Computed values

crystal & space group & theory & result \\
\hline
Ba2AgAl & R3m & hybrid DFT (HSE06) & cell volume V (hexagonal axes) 521.9 Å³; number of formula units Z 3; volume per atom 43.49 Å³ \\
fcc zirconium & - & DFT (PBEsol) & volume of the conventional unit cell 88.90 Å³; number of atoms in the cell 4 \\
AgS & C2/c & BEEF-vdW & cell volume V 171.5 Å³; number of formula units Z 4; volume per atom 21.44 Å³ \\
YPd$_2$Cu$_3$ & No. 44 & DFT (r2SCAN) & volume of the unit cell 187.4 Å³; number of formula units Z 2 \\